Computed values

| formula | space group | theory | result |
|---|---|---|---|
| C20H20AsF6O4S8 | P-1 | r2SCAN+rVV10 | absorption of a small sphere in water (400 to 700 nm) 4.5 μm²/μm³; absorption of a small sphere in water (700 to 1350 nm) 3.0 μm²/μm³ |
| Y2AlSb | Amm2, no. 38 | r2SCAN+rVV10 | quadrupole coupling size (Sb) 100 MHz; highest NQR line (Sb) 29.5 MHz |